## PuMn2Sr3O9 (C2/m)
r²SCAN+U shifted to the HSE06 gap results
onset of direct absorption at 10 per μm: 1.55 eV
direct absorption at 589 nm: 31 per μm
efficiency of an ideal solar cell 0.5 μm thick by direct absorption: 29.2 %